Computed values

C8H16N2O6 [P21/c, monoclinic]; r2SCAN+rVV10; energy separation ΔE to the next valence band 0.00 eV
La2MgO12Sr2Ti3 [P21/c, monoclinic]; r²SCAN; energy separation ΔE to the next valence band 0.00 eV
C6H8N6O4 [P-1, triclinic]; r2SCAN+rVV10; energy separation ΔE to the next valence band 0.00 eV
TiNb(PO4)3 [R3c]; r²SCAN; energy separation ΔE to the next valence band 0.02 eV